- Ga₃Pt₄MgY₂ in P4̄m2, tetragonal: DFT-r2SCAN absorption cross section per particle volume (C_abs/V) for a small sphere immersed in water, 400 to 700 nm 25 μm²/μm³, absorption cross section per particle volume (C_abs/V) for a small sphere immersed in water, 700 to 1350 nm 5.4 μm²/μm³
- Al₄In₃MgSr₂ in P4̄m2, tetragonal: DFT-r2SCAN absorption cross section per particle volume (C_abs/V) for a small sphere immersed in water, 400 to 700 nm 9.9 μm²/μm³, absorption cross section per particle volume (C_abs/V) for a small sphere immersed in water, 700 to 1350 nm 4.8 μm²/μm³
- Bi₄Ca₁₂N₃S in Im3̄m, cubic: r2SCAN+rVV10 absorption cross section per particle volume (C_abs/V) for a small sphere immersed in water, 400 to 700 nm 6.2 μm²/μm³, absorption cross section per particle volume (C_abs/V) for a small sphere immersed in water, 700 to 1350 nm 3.0 μm²/μm³
- NiFe in C2/m, monoclinic: DFT-r2SCAN absorption cross section per particle volume (C_abs/V) for a small sphere immersed in water, 400 to 700 nm 13 μm²/μm³, absorption cross section per particle volume (C_abs/V) for a small sphere immersed in water, 700 to 1350 nm 5.0 μm²/μm³
- SnZnCo₂ in Fm3̄m, cubic: DFT-r2SCAN absorption cross section per particle volume (C_abs/V) for a small sphere immersed in water, 400 to 700 nm 18 μm²/μm³, absorption cross section per particle volume (C_abs/V) for a small sphere immersed in water, 700 to 1350 nm 7.0 μm²/μm³
- BiAuMg₃ in P2₁/m, monoclinic: DFT-r2SCAN absorption cross section per particle volume (C_abs/V) for a small sphere immersed in water, 400 to 700 nm 12 μm²/μm³, absorption cross section per particle volume (C_abs/V) for a small sphere immersed in water, 700 to 1350 nm 5.0 μm²/μm³
- Sc5SbTe5 in C2/m: r2SCAN+rVV10 absorption cross section per particle volume (C_abs/V) for a small sphere immersed in water, 400 to 700 nm 12 μm²/μm³, absorption cross section per particle volume (C_abs/V) for a small sphere immersed in water, 700 to 1350 nm 8.3 μm²/μm³
- CoPu₃ in Cmcm, orthorhombic: DFT-r2SCAN absorption cross section per particle volume (C_abs/V) for a small sphere immersed in water, 400 to 700 nm 12 μm²/μm³, absorption cross section per particle volume (C_abs/V) for a small sphere immersed in water, 700 to 1350 nm 3.5 μm²/μm³